At the r²SCAN level, the calcium yttrium beryllium silicide CaYBe₄Si₄ [P4/mmm] shows a magnetic moment per formula unit of 0.00 μB.
According to r²SCAN, rock-salt strontium polonide has a magnetic moment per formula unit of 0.00 μB.
At the GGA-PBEsol level, wurtzite manganese(II) oxide (remark: not the ground state) shows a magnetic moment per formula unit of 5.00 μB.
At the PBEsol+SOC level, Br₃Cl₃Fr₂Ni₂ [R3̄m] (remark: another spin order may be lower) shows a magnetic moment per formula unit of 1.06 μB.
According to r²SCAN, the rubidium sodium scandium oxide RbNaSc₂O₄ [C2/m] has a magnetic moment per formula unit of 0.00 μB.
According to r²SCAN, the lithium silver boride Li₂AgB [P3m1] has a magnetic moment per formula unit of 0.00 μB.
According to r²SCAN, the rubidium iron arsenide RbFe₂As₂ [I4/mmm] has a magnetic moment per formula unit of 0.00 μB.
According to r²SCAN, the molybdenum chromium silicide Mo₂CrSi [Ama2] has a magnetic moment per formula unit of 0.00 μB.